First-principles data

Formula & Space group & System & Theory & Result \\
\hline
V6CS2 & C2/m, no. 12 & neutral vacant C site, under carbon-rich conditions & DFT-r2SCAN & unrelaxed formation energy 2.20 eV; change of net moment 0.0 μB \\
Cu2MgIn2S5 & C2221 & - & DFT-r2SCAN & magnetic moment 0.00 μB per atom \\
Sr2Ca2P2O & I4/mmm & - & DFT-r2SCAN & strongest infrared line 172 cm-1; strongest infrared line's intensity 1864 km/mol; total infrared intensity 4667 km/mol; highest polar longitudinal frequency 456 cm-1 \\
NaCrCl4 & C2/c, no. 15 & - & DFT-HSE06 & calculated least direct gap 3.75 eV \\